First-principles data

* amorphous Al<sub>25</sub>Hf<sub>12.5</sub>O<sub>62.5</sub> (at.%), Ni atom occupying an Al site (Ni<sub>Al</sub>), mean over sites: hybrid DFT (HSE06) (remark: this method failed its lab check; a learned potential made the glass) Hubbard correlation energy U_eff of the center with charge 0 0.96 eV, Hubbard correlation energy U_eff of the center with charge -1 3.06 eV
* Mg<sub>3</sub>Ga<sub>2</sub>S<sub>6</sub> (space group #146), (11-20)-oriented surface, top layer Ga<sub>2</sub>S<sub>3</sub>, then S and, on the other side, top layer MgS<sub>2</sub>, then 2 Mg: DFT (r2SCAN) mean surface energy γ 0.51 J m⁻², offset of occupied surface levels above the VB edge 0.34 eV, isotropic part of the mean tensile surface stress 0.3 N/m
* Co<sub>3</sub>Ni (space group #221): r2SCAN+rVV10 heat of formation -0.01 eV atom⁻¹
* BiGaTeO6 (space group P312), Bi vacancy, in the growth that favours it most: r2SCAN with HSE06 band edges defect formation energy E^f for a mid-gap Fermi level 2.92 eV
* GaAl<sub>5</sub>As<sub>6</sub> (space group #25): hybrid DFT (HSE06) computed band gap 2.09 eV
* Li<sub>2</sub>TeCl<sub>6</sub> (space group #162): r2SCAN+rVV10 bulk modulus B 32 GPa
* K<sub>3</sub>NpTi<sub>2</sub>Se<sub>6</sub> (space group #12): r2SCAN+rVV10 shifted to the HSE06 gap computed onset–gap separation (E<sub>onset</sub> − E<sub>gap</sub>) 0.30 eV, direct optical absorption onset E<sub>onset</sub> at 10 μm⁻¹ 1.46 eV, direct absorption coefficient at 589 nm 23 per μm, ideal solar conversion efficiency of a 0.5 micron thick PV cell without phonon-assisted absorption 23.9 %
* Ni<sub>3</sub>Sn<sub>4</sub>(001) on top of WC(10-10): r2SCAN+rVV10 work per unit area to separate the interface into two free surfaces 2.99 J m⁻², shortest distance across the interface 2.04 Å, V<sub>CPD</sub> -1.04 eV
* AgBi<sub>3</sub> (space group #44): r2SCAN+rVV10 average volume per atom 28.8 Å3/atom
* BaIn (space group #63), (010)-oriented surface: r2SCAN+rVV10 γ<sub>surf</sub> 0.49 J m⁻²
* CaCuSF (space group P4/nmm), holes: r2SCAN + SOC peak thermoelectric power factor per relaxation time at 300 K 17 ×10¹⁰ W/(m K² s), peak thermoelectric power factor per relaxation time at 600 K 30 ×10¹⁰ W/(m K² s), peak thermoelectric power factor per relaxation time at 900 K 38 ×10¹⁰ W/(m K² s)
* BaSr3Zr4O12 (space group Pm): DFT (r2SCAN) B/G ratio 1.83, longitudinal sound velocity v<sub>L</sub> 6.98 km s⁻¹, transverse speed of sound 3.93 km s⁻¹, mean sound velocity v<sub>m</sub> 4.37 km s⁻¹, Debye temperature θ<sub>D</sub> 538 K, minimum lattice thermal conductivity κ<sub>min</sub> 1.4 W/m·K
* amorphous (Ta<sub>2</sub>O<sub>5</sub>)<sub>0.267</sub>(La<sub>2</sub>O<sub>3</sub>)<sub>0.26</sub>(HfO<sub>2</sub>)<sub>0.473</sub>: r2SCAN+rVV10 (remark: a learned potential made the glass) mass density ρ<sub>m</sub> 7.73 g cm⁻³
* PtI2Cl2 (space group Cmmm): r2SCAN+rVV10 11 component of the elastic stiffness tensor in Voigt notation 48.9 GPa, 12 component of the elastic stiffness tensor in Voigt notation 13.1 GPa, 13 component of the elastic stiffness tensor in Voigt notation 10.6 GPa, 22 component of the elastic stiffness tensor in Voigt notation 32.2 GPa, 23 component of the elastic stiffness tensor in Voigt notation 25.3 GPa, 33 component of the elastic stiffness tensor in Voigt notation 84.9 GPa
* Fm-3m Au(111) on P42/mnm TiO2(110): r2SCAN+rVV10 shortest distance across the interface 2.48 Å, interface dipole -0.02 eV
* Ca<sub>6</sub>Au<sub>2</sub>Ga (space group #69): DFT (r2SCAN) gallium electric field gradient (V<sub>zz</sub>) 1.22 ×10²¹ V/m², EFG asymmetry (Ga) 0.70, absolute value of eQV_zz/h at the gallium nucleus 5.05 MHz, highest NQR transition frequency for Ga 2.73 MHz
* Ni3ZrO5 (space group P21/c): r2SCAN+U maximum atomic magnetic moment μ<sub>max</sub> 1.65 μB, magnetisation μ<sub>0M</sub> 0.00 T, ferromagnetic stabilization energy relative to the lowest competing magnetic order -96 meV per magnetic atom
* CrNiRuAl (space group #216): DFT (r2SCAN) nearest-neighbour bond length d(Cr–Ni) 2.54 Å, nearest-neighbour bond length d(Cr–Ru) 2.54 Å, nearest-neighbour bond length d(Ni–Al) 2.54 Å
* lithium nitride hydride (space group #88): DFT (r2SCAN) wavenumber ν̃ of the most intense IR line 860 cm-1, absolute infrared intensity of the most intense band 1847 km/mol, summed IR intensity ΣI_IR 5180 km/mol, highest polar LO phonon frequency 977 cm-1
* Rh<sub>2</sub>MnSb (space group #139): DFT (r2SCAN) 11 component of the elastic stiffness tensor in Voigt notation 254 GPa, 12 component of the elastic stiffness tensor in Voigt notation 130 GPa, 13 component of the elastic stiffness tensor in Voigt notation 155 GPa, 33 component of the elastic stiffness tensor in Voigt notation 262 GPa, 44 component of the elastic stiffness tensor in Voigt notation 85.4 GPa, 66 component of the elastic stiffness tensor in Voigt notation 109 GPa
* interface of Al<sub>x</sub>Ga<sub>1−x</sub>N (x = 0.6875) with Al<sub>x</sub>Ga<sub>1−x</sub>N (x = 0.4375), (0001) orientation, at the in-plane lattice constant of AlN: HSE06 + SOC barrier height for electrons going from the first layer to the second layer -0.343 eV, computed energy gap of the first layer 4.797 eV, computed energy gap of the second layer 4.265 eV
* stibiocolumbite (NbSbO<sub>4</sub>), n-type conduction: HSE06 + SOC peak thermoelectric power factor per relaxation time at 300 K 14 ×10¹⁰ W/(m K² s), peak thermoelectric power factor per relaxation time at 600 K 20 ×10¹⁰ W/(m K² s), peak thermoelectric power factor per relaxation time at 900 K 22 ×10¹⁰ W/(m K² s)
* CrW<sub>2</sub>Te<sub>2</sub>Se<sub>4</sub> (space group #7): hybrid DFT (HSE06) computed band gap 0.00 eV
* Sn<sub>2</sub>TeBr<sub>2</sub> (space group #166): hybrid DFT (HSE06) computed band gap 1.56 eV